Simulation summary

| crystal | space group | theory | optical dielectric constant ε$_∞$ calculated with HSE06 |
|---|---|---|---|
| Hf2ZrS6 | P-31m | HSE06, on the structure from r2SCAN | 6.58 |
| CsLa(SeO$_4$)$_2$ | P2$_1$/c, monoclinic | HSE06, on the structure from r2SCAN | 2.74 |
| ordered Rb$_{1.25}$Na$_{1.75}$LuF$_6$ | P2, monoclinic | HSE06, on the structure from r2SCAN | 1.97 |
| CsHg$_2$Cl$_5$ | I4/mcm, tetragonal | HSE06, on the structure from r2SCAN+rVV10 | 2.90 |
| Cs$_2$LiVO$_4$ | Cmc2$_1$, orthorhombic | HSE06, on the structure from r2SCAN+rVV10 | 2.92 |
| NaSr$_3$TaO$_6$ | R$\bar{3}$c, rhombohedral | HSE06, on the structure from r2SCAN | 3.46 |
| NaAg$_3$Sc$_4$S$_8$ | P$\bar{3}$m1, trigonal | HSE06, on the structure from r2SCAN+rVV10 | 7.12 |
| Ba2Ca(BO3)2 | R-3m | HSE06, on the structure from r2SCAN | 3.12 |
| Ca(SCN)$_2$ | P$\bar{4}$m2, tetragonal | HSE06, on the structure from r2SCAN | 3.24 |
| NaClO2 | C2/c | HSE06, on the structure from r2SCAN | 2.44 |
| La$_2$Be$_2$O$_5$ | C2/c, monoclinic | HSE06, on the structure from r2SCAN | 3.98 |